DFT results

r²SCAN+U run on Ni5GeO4(BO3)2 (space group Pnma) finished: net moment per formula unit = 0.00 μB
r²SCAN run on ScRu2Al (space group Fm-3m) finished: magnetic moment = 0.00 μB per formula unit
r²SCAN run on Sr2CdReO6 (space group C2/m) finished: total spin moment = 0.00 μB/formula unit
r²SCAN run on YMn2Ga2 (space group I4/mmm) (remark: not the ground state) finished: net moment = 7.08 μB/formula unit
PBEsol run on BaAu5 (space group P6/mmm) finished: magnetic moment = 0.00 μB per formula unit
r²SCAN run on Ba2H3I (space group P-3m1) finished: magnetic moment = 0.00 μB/formula unit
r²SCAN run on CuMg2Mn3O8 (space group Cm) finished: net magnetic moment = 10.00 μB/formula unit
r²SCAN+rVV10 run on Mg2HgZn2Se5 (space group I-4m2) finished: total spin moment per formula unit = 0.00 μB
r²SCAN run on CuCo3Ru4O12 (space group Im-3) finished: net moment = 0.01 μB/formula unit
SCAN run on CaCu3Os4O12 (space group Im-3) (remark: other calculations of this phase find no net moment) finished: total spin moment = 7.52 μB/formula unit
r²SCAN run on BaMn3Se4 (space group Pnma) finished: net magnetic moment = 0.00 μB per formula unit
HSE06 run on cerium gallate (CeGaO3) (space group R-3c) (remark: the magnetic order is undecided) finished: magnetic moment = 0.00 μB/formula unit
LDA run on Cr3Fe3Ni2C2 (space group P-4m2) (remark: another spin order may be lower) finished: magnetic moment = 5.12 μB per formula unit
HSEsol run on MgCoF6 (space group R-3) finished: total magnetic moment = 0.00 μB per formula unit
r²SCAN run on Co3Ni4 (space group I4/mmm) finished: total magnetic moment per formula unit = 8.30 μB
r²SCAN run on Cu17AlP9 (space group I-4m2) finished: net moment = 0.00 μB/formula unit